## Bi2CoPtO8 (space group Cmmm)
r2SCAN+U results
states at the Fermi level per eV per atom of its element (Bi 6s): 0.006
states at the Fermi level per eV per atom of its element (Bi 6p): 0.001
states at the Fermi level per eV per atom of its element (Co 3d): 0.11
states at the Fermi level per eV per atom of its element (Pt 5d): 0.079
states at the Fermi level per eV per atom of its element (O 2p): 0.028

## Y2Cu3AgGe4 (space group P-4m2)
r2SCAN results
states at the Fermi level per eV per atom of its element (Y 4d): 0.55
states at the Fermi level per eV per atom of its element (Cu 3d): 0.15
states at the Fermi level per eV per atom of its element (Ag 4d): 0.11
states at the Fermi level per eV per atom of its element (Ge 4s): 0.041
states at the Fermi level per eV per atom of its element (Ge 4p): 0.40